First-principles data

compound; space group; case; method; remark; result
C5H4N2O5Pb; P2_1/c; (10-1) surface plane, terminated by H (out of CHN) over a half layer of Pb2H2O2, CN (out of CHN) and H2O2, from the bulk band edges; HSE06; -; surface electron affinity 2.6 eV
Ca2V3O8; C2/m; (31-1) surface plane, terminated by 2 O over VO, from the bulk band edges; HSE06; -; surface electron affinity 3.7 eV
Cu2CoBr4; I-42m; (101) surface plane, 9.9 Å thick film; HSE06; -; surface electron affinity 3.7 eV
orthorhombic ZnSnN2; Pna2_1; (100) surface plane, 8.8 Å thick film; HSE06; -; surface electron affinity 4.7 eV
Ag3P11; Cm; (11-1) surface plane, terminated by a half layer of Ag over AgP, from the bulk band edges; HSE06; -; surface electron affinity 3.7 eV
Ge2O3; -; sulfur substitutional on oxygen (SO) in a sheet, 1 in every 18 substituted; LDA; doubtful; electron affinity 2.8 eV
Ag2ZnFeF7; Imma; (101) surface, ending in 2 F over 2 F and AgZn2Fe, from the bulk band edges; r2SCAN+U; -; surface electron affinity 5.1 eV
AgS2; Fmmm; sheet, 1 ML; LDA; -; surface electron affinity 5.1 eV